{"formula": "Ga4HgP4Se", "sg": "R3m", "case": "+1.5% biaxial strain in (0001), no Poisson relaxation", "xc": "DD-r2SCANH+SOC", "calculated bandgap [eV]": 1.49}